{"formula": "GaSb", "sg": "R-3m", "case": "+2% uniaxial strain along [0001], other dimensions held", "xc": "BEEF-vdW", "density of states within about 0.2 eV of the Fermi level [states/eV per atom]": 0.063, "energy relative to the unstrained cell [meV/atom]": 3.047, "uniaxial stress, positive in tension [GPa]": 1.642}
{"formula": "Mo2NiTa", "sg": "R-3m", "xc": "r2SCAN-L", "density of states within about 0.2 eV of the Fermi level [states/eV per atom]": 0.949, "mean Fermi velocity [10⁵ m/s]": 3.801}